DFT results

| crystal | space group | method | lowest optical-branch frequency at the BZ center (negative for an imaginary mode) [cm^-1] |
|---|---|---|---|
| Sr2SI2 | R-3m | DFT (LDA) | 50.89 |